LuBeF$_5$ in Pnma, orthorhombic was studied in r2SCAN meta-GGA (remark: without LO-TO splitting), where its highest phonon wavenumber at q = 0 (without LO–TO splitting) equals 950 cm⁻¹.